DFT results

crystal, space group, theory, remark, K/G, speed of sound (longitudinal) [km s⁻¹], speed of sound (transverse waves) [km s⁻¹], Debye sound velocity vD [km s⁻¹], TD [K], minimum lattice thermal conductivity [W/(m K)]
HoBi2O4Cl, P4/mmm, r²SCAN, -, 1.88, 3.98, 2.22, 2.47, 289, 0.72
rhombohedral NdCsS₂, R3̄m, r2SCAN+rVV10, -, 1.72, 4.13, 2.37, 2.63, 250, 0.50
tetragonal ZnAg₂Pt, P4/mmm, r²SCAN, "metallic, and in good metals electrons carry most of the heat", 3.03, 4.06, 1.94, 2.19, 260, 0.71
triclinic Ga₂₉Mn₆, P1̄, r²SCAN, "metallic, and in good metals electrons carry most of the heat", 1.49, 4.67, 2.78, 3.08, 359, 0.87
monoclinic PtGeSb, P2₁/c, r²SCAN, "metallic, and in good metals electrons carry most of the heat", 1.69, 4.57, 2.63, 2.92, 317, 0.73
tetragonal Ga₃Zn₄MgCa₂, P4̄m2, r²SCAN, "metallic, and in good metals electrons carry most of the heat", 1.88, 4.56, 2.54, 2.83, 313, 0.74
hexagonal Ga₆Pd₄Ca, P6̄m2, r²SCAN, "metallic, and in good metals electrons carry most of the heat", 4.04, 4.34, 1.87, 2.11, 245, 0.68
monoclinic HgP₂, P2₁/c, r²SCAN, -, 2.00, 4.03, 2.21, 2.46, 257, 0.58